DFT results

| compound | space group | method | remark | magnetic moment [μB per formula unit] |
|---|---|---|---|---|
| PbCdSnF6 | Cmcm | r2SCAN+rVV10 | - | 0.00 |
| Hf2WO7 | C2221 | PBE | - | 0.00 |
| In2TeSe2 | R-3m | r2SCAN+rVV10 | - | 0.00 |
| orthorhombic Mg₂PdO₄ | Imma, No. 74 | r2SCAN | - | 0.00 |
| monoclinic Cs₂PbBi₂ | C2/m, No. 12 | r2SCAN+rVV10 | - | 0.00 |
| tetragonal Cs₂PtO₂ | I4/mmm, No. 139 | r2SCAN+rVV10 | - | 0.00 |
| Co2Pt2PdNi | P4mm | r2SCAN | another spin order may be lower | 6.08 |
| triclinic Mn₃Fe₃Te₂O₁₆ | P1, No. 1 | r2SCAN+U | - | 9.00 |
| triclinic KNaPb₂O₃ | P1, No. 1 | r2SCAN | - | 0.00 |
| tetragonal ZrMnNi₆ | P4/mmm, No. 123 | PBEsol | - | 4.25 |
| cubic monocalcium gallate | Fd-3m, No. 227 | r2SCAN+rVV10 | - | 0.00 |
| monoclinic CsMgPdCl₆ | C2, No. 5 | r2SCAN+rVV10 | - | 1.00 |
| orthorhombic Pb(NO₃)F | Imm2, No. 44 | r2SCAN | - | 0.00 |
| monoclinic Dy₃Y₂Pd₂Pb | C2/m, No. 12 | r2SCAN | 4f moments left out; the magnetic order is undecided | 0.59 |
| Cr3VO6 | R32 | r2SCAN+U+rVV10 | - | 0.00 |
| tetragonal Sc₅Fe₄Pd | P4/mmm, No. 123 | BEEF-vdW | another spin order may be lower | 5.54 |
| rhombohedral CsCa₃Cu₄Cl₁₂ | R32, No. 155 | r2SCAN+U+rVV10 | - | 1.0 |
| orthorhombic Sc₄As₃Te | Cmmm, No. 65 | r2SCAN+rVV10 | - | 0.00 |
| tetragonal K₂Nb₂F₁₁ | I4/mmm, No. 139 | r2SCAN | - | 1.00 |
| tetragonal Mn₄CoC₂P | I4/mcm, No. 140 | PBE | - | 0.00 |
| Ti2C | Fd-3m | r2SCAN | - | 0.00 |
| orthorhombic Sc₃ZnGa | Cmcm, No. 63 | r2SCAN | - | 1.73 |
| monoclinic PtCoAl | C2/m, No. 12 | LDA | another spin order may be lower | 0.95 |
| rhombohedral Dy₄Ge₃Se₃S₉ | R3c, No. 161 | r2SCAN | 4f moments left out | 0.00 |
| cubic Zr₄Os₇Ge₆ | Im-3m, No. 229 | r2SCAN | - | 0.00 |
| cubic Lu₂Y₂Ge₃ | I2₁3, No. 199 | r2SCAN | - | 0.00 |
| Ag2MnSnS4 | Pmn21 | HSE06 | - | 0.00 |
| orthorhombic Cr₃IrO₇F | Amm2, No. 38 | r2SCAN | - | 6.0 |
| ZrIrAl | Amm2 | r2SCAN | - | 0.00 |
| CuBrCl | P21/m | HSE06+D3(BJ) | doubtful; another spin order may be lower | 1.00 |
| monoclinic CdNiCl₄ | C2/m, No. 12 | LDA+U | other calculations of this phase find no net moment | 2.00 |
| hexagonal zinc monosulfide | P6₂22, No. 180 | r2SCAN+rVV10 | - | 0.00 |